Computed values

crystal; symmetry; theory; formation energy per atom [eV per atom]
Sm2PdO4; Cmce; r²SCAN; -2.85